a photovoltaic cell's simulation (drift-diffusion, with HSE06's gap and AMSET on r2SCAN's bands) run on chalcopyrite In₀.₅Al₀.₅As, light: sun, lifetime: 1, gap: HSE06, bands: semilocal finished: photovoltaic efficiency η in sunlight = 19.1 %, Voc (solar illumination) = 0.86 V, short-circuit current per unit incident power under solar illumination = 278 mA/W, fill factor under solar illumination = 80 %